CsYMnCl6 [P-31c] by PET-OMat-S (machine-learned potential) → polycrystalline transverse sound velocity 1.501 km/s, Debye temperature ΘD from the average sound velocity 153.0 K
Cs₂LiMnH₆ [P3̄m1, #164] by DFT (PBEsol) → polycrystalline transverse sound velocity 1.728 km/s, Debye temperature ΘD from the average sound velocity 228.1 K
MgZnSeTe [Cc] by DFT (r2SCAN) → polycrystalline transverse sound velocity 2.127 km/s, Debye temperature ΘD from the average sound velocity 234.6 K
BaSrN6Cl2 [Pm] by DFT (PBEsol) → polycrystalline transverse sound velocity 2.442 km/s, Debye temperature ΘD from the average sound velocity 311.3 K
Co₈RhPt [P4/m, #83] by PET-OMat-S (machine-learned potential) → polycrystalline transverse sound velocity 2.780 km/s, Debye temperature ΘD from the average sound velocity 404.0 K
Pd3P2O8 [P-1] by DFT (r2SCAN) → polycrystalline transverse sound velocity 2.481 km/s, Debye temperature ΘD from the average sound velocity 343.9 K
Cd₈S₂Te₅Se [P1, #1] by Stillinger-Weber (force field) → polycrystalline transverse sound velocity 2.084 km/s, Debye temperature ΘD from the average sound velocity 220.8 K
CuAuIn4 [P4/mmm] by PET-OMAD-S (machine-learned potential) → polycrystalline transverse sound velocity 1.537 km/s, Debye temperature ΘD from the average sound velocity 184.0 K
MgPd2O3 [Immm] by DFT (PBEsol) → polycrystalline transverse sound velocity 1.883 km/s, Debye temperature ΘD from the average sound velocity 290.3 K
CaCrCoC₂ [I4̄m2, #119] by DFT (r2SCAN) → polycrystalline transverse sound velocity 3.443 km/s, Debye temperature ΘD from the average sound velocity 495.4 K
Fr2CuAgTiSe4 [C222] by DFT (PBEsol) → polycrystalline transverse sound velocity 1.658 km/s, Debye temperature ΘD from the average sound velocity 179.1 K